PtIr₃Sc₂Si₄ (P4̄m2, tetragonal) by r2SCAN meta-GGA => imaginary part of the interband dielectric function at 3 eV 13, imaginary part of the interband dielectric function at 5 eV 8.6
Mn₃Ni₂O₈(110) surface (C2/m, monoclinic), O termination above O and Ni by r2SCAN+U => offset of occupied surface levels above the VB edge 0.42 eV, energy of the lowest unoccupied surface state below the CBM 0.33 eV, isotropic surface stress f (tensile positive) 0.7 N/m
SnPb₂SeTe₂(112̄0) surface (P3m1, trigonal), 8.9 Å slab by HSE06 hybrid DFT => mean nearest-neighbour distance 2.917 Å, geometric slab thickness excluding atomic radii 6.972 Å, smallest interatomic separation 2.764 Å
Ru₂I₃Br₃ (Pm, monoclinic) by r2SCAN+rVV10 => imaginary part of the interband dielectric function at 3 eV 6.0, imaginary part of the interband dielectric function at 5 eV 3.4
MoNbHfS₆ (R3, rhombohedral) by r2SCAN+rVV10 (remark: not the ground state) => D(E) averaged from about 0.2 eV below to about 0.2 eV above E_F 0.244 states/eV per atom, degree of spin polarisation around E_F 25.51 %, max. atomic spin moment m_s 1.738 Bohr magnetons
Cu(001)/CaF₂(111) by r2SCAN+rVV10 (remark: this method failed a lab check: a work of adhesion's change between two substrates) => interfacial work of separation 0.46 J m⁻², metal–substrate work of adhesion W_a (not exceeding 2σ_metal) 0.46 J m⁻², Young–Dupré contact angle 141 °; vs experimental value: Cu on CaF2: work of adhesion 0.3 J/m² (1593 K, liquid metal, in helium, contact angle)
ReInO₄ (I4₁md, tetragonal) by r2SCAN meta-GGA => maximum local magnetic moment 0.88 Bohr magnetons, magnetic polarization J 0.00 T, energy advantage of parallel spin alignment over the best alternative arrangement -12 meV per magnetic atom
C₂₂H₁₅Cl₂O₆P (P1, triclinic) by r2SCAN+rVV10 shifted to the HSE06 gap => refractive index n at 32° from [100] (λ = 589 nm) 1.73, refractive index n at 12° from [010] (λ = 589 nm) 1.82, n(589 nm) nearly ⊥ ab 1.88